First-principles data

LaV3O9 (P21/m) | GW (G0W0 from r²SCAN) | calculated least direct gap 4.71 eV | quasiparticle weight at valence top 0.73 | quasiparticle weight at conduction bottom 0.73 | calculated band gap with spin-orbit coupling 4.68 eV | calculated least direct gap with spin-orbit coupling 4.71 eV
Ba2MgTeO6 (Fm-3m) | GW (G0W0 from r²SCAN) | calculated least direct gap 4.74 eV | quasiparticle weight at valence top 0.78 | quasiparticle weight at conduction bottom 0.84 | calculated band gap with spin-orbit coupling 4.74 eV | calculated least direct gap with spin-orbit coupling 4.74 eV